Computed values

Crystal, Symmetry, Functional, Result
Pb3S2I2, C2/m, HSE06, volume of the unit cell 506.5 Å³; number of atoms in the cell 14
TaPdPt2, Pmmn, r2SCAN+rVV10, volume of the unit cell (8 atoms) 122.2 Å³; volume per atom 15.28 Å³
SeIBr, P1, rVV10, volume of the unit cell 219.6 Å³; number of formula units Z 2
MoN, R-3m, r2SCAN, volume of the unit cell (hexagonal axes) 180.4 Å³; number of formula units Z 9; volume per atom 10.02 Å³
face-centered cubic Ti, -, PBEsol, volume of the unit cell (4 atoms) 66.72 Å³; volume per atom 16.68 Å³
MgLi, P4/mmm, PW91, volume of the unit cell 40.72 Å³; number of formula units Z 1
BAl3Sb2As2, Amm2, PBEsol, volume of the unit cell (Z = 2) 371.9 Å³
Zr2CaBaO6, Imm2, PBEsol, volume of the unit cell 274.8 Å³; number of atoms in the cell 20